C₁₅H₁₄CoN₂O₄ in P1̄ by r²SCAN+rVV10 → calculated E_g 1.4 eV
C₁₆H₁₄FeN₆S₄ in P1̄ by r²SCAN+rVV10 → site-projected magnetic moment of Fe 3.36 μB